Calculations on CaGeN2 (I-42d) with r2SCAN meta-GGA yield a percent change in lattice parameter a per 1% change in volume of 0.08 and a percentage lattice strain Δc/c at 1% volume dilatation of 0.85.
Calculations on La2O2(O2) (C2/m, No. 12) with r2SCAN meta-GGA yield a percent change in lattice parameter a per 1% change in volume of 0.31, a percent change in lattice parameter b per 1% change in volume of 0.27 and a percentage lattice strain Δc/c at 1% volume dilatation of 0.44.